Simulation summary

Lu2AlGaO6 (R3) by PBE -> conventional cell volume (hexagonal axes) 332.5 Å³, number of atoms in the cell 30
cubic AlP by PBE -> unit cell volume 166.9 Å³, number of formula units Z 4, volume per atom 20.86 Å³
O5 V1 W1 (Pmc2₁) by SevenNet-0 (machine-learned potential) -> cell volume (14 atoms) 240.7 Å³, volume per atom 17.19 Å³
Fe2 O5 V1 (Cmc2₁) by r²SCAN+U -> unit cell volume (32 atoms) 359.7 Å³
GeSb2SeTe3 (Imm2) by r2SCAN -> conventional cell volume 441.7 Å³, number of formula units Z 2
double perovskite Sr2AlTaO6 (Fm-3m) by r2SCAN -> unit cell volume 472.4 Å³, number of atoms in the cell 40
Be1 Ca1 O2 (P3₁21) by r2SCAN -> unit cell volume 125.8 Å³, number of atoms in the cell 12
orthorhombic CsPbBr3 (Pnma) by r2SCAN -> unit cell volume (20 atoms) 811.0 Å³, volume per atom 40.55 Å³
Cu1 Ni1 (Cmmm) by MACE-MPA-0 (machine-learned potential) -> unit cell volume 45.86 Å³, number of atoms in the cell 4
Ag1 Sc1 Se5 Zn3 (P3m1) by r²SCAN+rVV10 -> conventional cell volume (Z = 1) 222.7 Å³, volume per atom 22.27 Å³
Hg3 K2 S8 Sn2 (Aea2) by r²SCAN+rVV10 -> unit-cell volume 1624 Å³, number of formula units Z 4
Pd2 Tl3 Y1 (P6/mmm) by PBEsol -> cell volume V (6 atoms) 133.0 Å³
Nb1 Ni1 Pt2 (I4/mmm) by HSE06 -> unit cell volume 114.9 Å³, number of atoms in the cell 8
Cs2 I6 Sn1 Sr1 (P2₁/c) by r2SCAN -> unit cell volume (20 atoms) 943.0 Å³
Sc2Zr3C4 (C2/m) by r2SCAN -> volume of the unit cell (Z = 2) 262.4 Å³
Bi1 Co1 Pb3 Pd5 Se4 (P1) by r2SCAN -> volume of the unit cell (14 atoms) 308.6 Å³
Mo2 Zn1 (P-3m1) by PBEsol -> unit cell volume 44.41 Å³, number of atoms in the cell 3
LiGaO2 (Pna21) by PBE -> unit cell volume 178.6 Å³, number of formula units Z 4, volume per atom 11.16 Å³
Al1 Mo5 Ti1 (Fmm2) by PBEsol -> conventional cell volume 427.7 Å³, number of formula units Z 4, volume per atom 15.28 Å³
As8 Ba3 Cs1 Ru1 V7 (C2) by r2SCAN -> unit cell volume 890.8 Å³, number of formula units Z 2
wurtzite CdSe (P6₃mc) by LDA -> unit-cell volume (Z = 2) 109.4 Å³
LiCeS2 (R-3m) by PBEsol -> cell volume (hexagonal axes) 251.1 Å³, number of atoms in the cell 12
Al3 Ni2 U1 (P6/mmm) by HISS (remark: not the ground state; doubtful) -> unit cell volume 95.58 Å³, number of atoms in the cell 6
bromide of Millon's base (Hg₂NBr) by r²SCAN+rVV10 -> unit-cell volume (16 atoms) 429.0 Å³
Al1 Mn2 P2 (Cmmm) by PBE -> cell volume V (10 atoms) 158.9 Å³
Br1 O1 Y1 (P4/nmm) by r²SCAN+rVV10 -> volume of the conventional unit cell 120.7 Å³, number of formula units Z 2, volume per atom 20.12 Å³
Ce1 O4 Sn1 (P4/mmm) by PBEsol -> unit-cell volume (Z = 1) 73.15 Å³
Cu1 Hf1 K1 S3 (Cmcm) by PBE -> unit cell volume (Z = 4) 525.1 Å³
ordered Ga₀.₅In₀.₅P (P3m1) by PET-OMAD-S (machine-learned potential) -> unit cell volume 91.00 Å³, number of atoms in the cell 4
Cd3 Mg2 S2 Te3 (Imm2) by PBEsol -> cell volume 588.9 Å³, number of formula units Z 2
As1 P1 Sn1 Zn1 (Pmm2) by r2SCAN -> cell volume 95.06 Å³, number of atoms in the cell 4, volume per atom 23.76 Å³
Ag2CdSiS4 (I-42m) by r2SCAN -> cell volume V 356.4 Å³, number of atoms in the cell 16, volume per atom 22.28 Å³